* honeycomb Li3Co2SbO6: r2SCAN+U cell volume V (Z = 2) 230.4 Å³
* Y2Ru2Al (space group Immm): r2SCAN meta-GGA conventional cell volume 200.3 Å³, number of formula units Z 2, volume per atom 20.03 Å³
* L10 NiPd (space group P4/mmm): DFT (PBEsol) cell volume V 25.19 Å³, number of formula units Z 1
* BaRh2Ga2 (space group I4/mmm): r2SCAN meta-GGA unit cell volume 202.6 Å³, number of formula units Z 2, volume per atom 20.26 Å³
* KScSn2O6 (space group Amm2): PET-OMat-S+D3(BJ) (machine-learned potential) conventional cell volume 270.8 Å³, number of formula units Z 2, volume per atom 13.54 Å³
* Ga2Al2P3As (space group Pm): DFT (PBEsol) cell volume 167.1 Å³, number of atoms in the cell 8
* fcc potassium metal: PET-OMAD-S (machine-learned potential) volume of the unit cell (4 atoms) 284.3 Å³, volume per atom 71.06 Å³
* Zr2Cu (space group C2/m): r2SCAN meta-GGA unit-cell volume 233.8 Å³, number of atoms in the cell 12